DFT results

When Cu₂AgZn₄ (No. 12) is calculated with PET-OMat-S (machine-learned potential) (remark: doubtful), the conventional cell volume is 205.9 Å³, the number of atoms in the cell is 14 and the volume per atom is 14.71 Å³.
When YScInN3 (P3m1) is calculated with r2SCAN, the volume of the unit cell (Z = 2) is 154.3 Å³.
We ran PBE on demartinite (K₂SiF₆) (No. 186) and found that its volume of the unit cell is 271.3 Å³, its number of atoms in the cell is 18 and its volume per atom is 15.07 Å³.
We ran PBEsol on trigonal Li₂ZrF₆ and found that its cell volume (9 atoms) is 99.54 Å³.
We ran PBEsol on Sn₇Si (No. 8) and found that its unit cell volume is 523.7 Å³ and its number of formula units Z is 2.
When Ta₂CN (No. 156) is calculated with r2SCAN+D3(BJ)-ATM, the unit cell volume is 53.58 Å³ and the number of atoms in the cell is 4.
We ran SevenNet-0 (machine-learned potential) on La₂YMn₄Sn₄ (No. 71) (remark: not the ground state) and found that its volume of the unit cell (22 atoms) is 519.7 Å³.
We ran PBEsol on Rb₂NaInI₄ (No. 10) and found that its unit-cell volume (Z = 1) is 338.8 Å³.
When Fe5As4 (Imm2) is calculated with PBEsol, the cell volume V is 234.9 Å³ and the number of atoms in the cell is 18.
When HgZnSe₂ (No. 33) is calculated with MACE-MPA-0 (machine-learned potential), the volume of the conventional unit cell (16 atoms) is 432.6 Å³.
We ran LDA on BaCaAu₂Ag₂ (No. 164) and found that its volume of the conventional unit cell is 141.6 Å³, its number of formula units Z is 1 and its volume per atom is 23.60 Å³.
We ran r2SCAN on rock-salt BaS (No. 225) and found that its conventional cell volume is 267.3 Å³, its number of formula units Z is 4 and its volume per atom is 33.41 Å³.
When Hf₂TiNbN₄ (No. 10) is calculated with r2SCAN, the cell volume is 87.29 Å³ and the number of formula units Z is 1.
When Sc₂CO (No. 166) is calculated with PBEsol, the unit cell volume (hexagonal axes, 12 atoms) is 140.0 Å³.
When Li₂Hg₂PSb (No. 160) is calculated with PBEsol, the cell volume (hexagonal axes) is 385.3 Å³ and the number of formula units Z is 3.
We ran PBE on TiCu (P-6m2) and found that its unit cell volume (Z = 1) is 29.01 Å³ and its volume per atom is 14.51 Å³.
We ran HSE06 on Hf3Fe4Sn (R-3m) and found that its cell volume V (hexagonal axes) is 359.9 Å³ and its number of formula units Z is 3.
When Mg₂In₃GaO₈ (No. 166) is calculated with r2SCAN, the cell volume (hexagonal axes, 42 atoms) is 511.6 Å³.
We ran r2SCAN+rVV10 on V₅Pd (No. 65) and found that its volume of the unit cell is 160.5 Å³ and its number of formula units Z is 2.
We ran r2SCAN+rVV10 on NaGeSi₂As₃ (No. 12) and found that its unit-cell volume (Z = 4) is 651.6 Å³.
We ran rev-vdW-DF2 on BiSb₃SeTe₅ (No. 6) and found that its unit cell volume is 323.2 Å³, its number of atoms in the cell is 10 and its volume per atom is 32.32 Å³.
We ran r2SCAN on W₆Ni₃Si₄ (No. 12) and found that its volume of the conventional unit cell (26 atoms) is 336.7 Å³.
When Ir₃P₂ (No. 115) is calculated with HSE06, the unit-cell volume (5 atoms) is 70.85 Å³ and the volume per atom is 14.17 Å³.
When TiVP (No. 62) is calculated with r2SCAN, the volume of the unit cell is 161.4 Å³ and the number of formula units Z is 4.
When MgSc3Pt2 (P4/mmm) is calculated with r2SCAN+SOC, the unit cell volume is 115.1 Å³, the number of formula units Z is 1 and the volume per atom is 19.19 Å³.
When Li₈Ba₄Fe₄Al₄As₁₁P (No. 35) is calculated with r2SCAN, the volume of the conventional unit cell is 1301 Å³ and the number of atoms in the cell is 64.
When NbZrTi2N4 (P4/mmm) is calculated with r2SCAN, the unit cell volume (Z = 1) is 84.43 Å³.
When Ta11W (Cmmm) is calculated with PBEsol, the unit cell volume is 419.9 Å³ and the number of atoms in the cell is 24.
We ran GFN1-xTB (tight binding) on GeSi₇ (No. 115) and found that its unit cell volume is 177.9 Å³, its number of atoms in the cell is 8 and its volume per atom is 22.24 Å³.
When Heusler Mn2VAl (Fm-3m) is calculated with PBE0, the unit-cell volume is 241.6 Å³, the number of formula units Z is 4 and the volume per atom is 15.10 Å³.
When L21 MnPd₂Sn is calculated with optB86b-vdW, the volume of the unit cell (Z = 4) is 257.6 Å³.
When BaCaTi₂O₆ (No. 225) is calculated with PET-MAD-S 1.6 (machine-learned potential), the unit-cell volume is 484.7 Å³ and the number of atoms in the cell is 40.